Computed values

compound, symmetry, system, theory, long-wave refractive index by DMFT
FeO2, P42/mnm, "double counting: following, bands: pbesol, kelvin: 600, wavelength: 633", "PBEsol+DMFT at 600 K with no U on the anions, paramagnetic, at long wavelengths", 3.87